r2SCAN+rVV10 run on rhombohedral Sb2 Se2 Te1 (R3m) finished: enthalpy of formation = -0.2 eV/atom
r2SCAN+rVV10 run on tetragonal ordered Rb0.5Na0.5TlCl4 (I-4) finished: enthalpy of formation = -1.4 eV/atom
DFT (PBEsol) run on tetragonal K2 S4 Si1 Zn1 (I-4) finished: enthalpy of formation = -1.0 eV/atom
DFT (r2SCAN) run on monoclinic B2 Mg5 O10 Sn1 (P2/m) finished: enthalpy of formation = -2.7 eV/atom
DFT (r2SCAN) run on orthorhombic intermetallic Hf6CoPd2 (Amm2) finished: enthalpy of formation = -0.3 eV/atom
DFT (r2SCAN) run on hexagonal intermetallic Hf3Rh2AuAl3 (P-62m) finished: enthalpy of formation = -0.8 eV/atom
DFT (PBE) run on La3CuO2S3 (Pnma) finished: enthalpy of formation = -2.4 eV/atom
r2SCAN+rVV10 run on monoclinic ordered In0.75Ga0.25Se0.75S0.25 (Cm) (remark: doubtful: it includes the strain energy of another functional's geometry) finished: enthalpy of formation = -0.7 eV/atom
DFT (PBEsol) run on hexagonal Ge2 Mo3 Nb3 Si1 (P-62m) finished: enthalpy of formation = -0.5 eV/atom
r2SCAN+rVV10 run on cubic FrYbCl3 (francium ytterbium chloride) (Pm-3m) finished: enthalpy of formation = -2.6 eV/atom
hybrid DFT (HSE06) run on trigonal C1 Ge14 Si1 (P3m1) (remark: doubtful: it includes the strain energy of another functional's geometry) finished: enthalpy of formation = 0.2 eV/atom
r2SCAN+rVV10 run on Rb4Mg3SnCl12 (Im-3m) finished: enthalpy of formation = -2.1 eV/atom
DFT (r2SCAN) run on cubic intermetallic LiVCoAl (F-43m) finished: enthalpy of formation = -0.2 eV/atom
DFT (r2SCAN) run on LaFeRu (Imma) finished: enthalpy of formation = -0.1 eV/atom
HSE06+D3 run on rhombohedral Bi2 Pb3 Po2 S4 (R-3m) finished: enthalpy of formation = -0.4 eV/atom
r2SCAN+U run on cubic Fr3FeF6 (francium iron fluoride) (Fm-3m) finished: enthalpy of formation = -2.9 eV/atom